DFT results

compound  measured  functional  TO phonon frequency at Γ [1/cm]
NaCl-type NaI  zone-centre TO phonon = 116 cm⁻¹ (NaCl type, infrared absorption)  OFR2  120